MACE-MPA-0+D3(BJ) (machine-learned potential) gives cadmium hexafluorozirconate in #225 a unit cell volume of 627.0 Å³ and a number of atoms in the cell of 32. rev-vdW-DF2 predicts that Bi$_3$Te$_2$Se in #164 has a unit cell volume (12 atoms) of 399.2 Å³. optB88-vdW predicts that LaNaOS in #129 has a unit cell volume (Z = 2) of 159.9 Å³. PET-OMAD-S (machine-learned potential) gives ScNiSn in #216 a unit cell volume of 225.2 Å³, a number of formula units Z of 4 and a volume per atom of 18.77 Å³.